DFT results

MgPd2Al2 (space group P4/mbm, tetragonal) | r²SCAN | reflectance dip wavelength: 670 nm | reflectivity at the dip: 51 %
ZrNb2Si2 (space group P4/mbm, tetragonal) | PET-OMAD-S (machine-learned potential) | average volume per atom: 16 Å³ per atom
Ti6ZnGa (space group Pm-3, cubic) | r²SCAN (remark: metallic, and in good metals electrons carry most of the heat) | κ_el at 300 K from the Wiedemann–Franz relation: 16 W m⁻¹ K⁻¹ | bulk-to-shear modulus ratio: 1.55 | speed of longitudinal sound waves: 6.29 km s⁻¹ | transverse wave speed c_T: 3.70 km s⁻¹ | mean sound velocity v_m: 4.10 km s⁻¹ | Debye characteristic temperature: 484 K | minimum lattice thermal conductivity: 1.2 W m⁻¹ K⁻¹
orthorhombic GeSe(100)/cubic CaO(100) interface | r2SCAN+rVV10 | work of separation: 0.55 J/m² | shortest interfacial contact distance: 1.90 Å | interface dipole: 1.74 eV